Calculated properties

crystal, symmetry, case, theory, remark, result
copper magnesium tin sulfide, I-42m, Sm on the Cu site, HSE06, further charges may be stable; 4f levels left out, transition level (0/+2) above E_v 0.95 eV; transition level (0/+2) below E_c 0.53 eV
Ga4SiC4, P6_3mc, -, r2SCAN, -, reciprocal of the direction-averaged inverse hole effective mass 0.477 m_0
Ga5N4As, Imm2, -, r2SCAN, -, lowest zone-center optical phonon frequency (negative if imaginary) 83.71 1/cm
"Fm-3m Pt(110) on I41/amd Mg2NF(101), fit 3", -, -, r2SCAN+rVV10, this method failed a lab check: work of separation, work of separation 1.70 J m⁻²
Zn2TeO5, C2/c, calculated at 600 K, r2SCAN, -, grain-interior phonon thermal conductivity parallel to a at 100 nm grain size 1.7 W m⁻¹ K⁻¹; κ_L along b in a single 100 nm grain 1.5 W m⁻¹ K⁻¹; lattice thermal conductivity κ_L of an individual 100 nm crystallite along the c axis 2.2 W m⁻¹ K⁻¹
CaNb3O8, Cm, (001)-oriented surface, r2SCAN, -, surface energy γ 0.7 J m⁻²
Y5NiGa2, Pbam, -, r2SCAN, -, interband contribution to ε_2 at 3 eV 9.7; interband contribution to ε_2 at 5 eV 6.7
Nb7B6C3, Cmmm, "(021)-oriented surface, terminated by Nb over Nb and C and, on the other side, terminated by Nb over B", r2SCAN, -, "average surface energy 3.48 J m⁻²; average of the principal surface stresses (mean of both faces, tension positive) 1.9 N/m"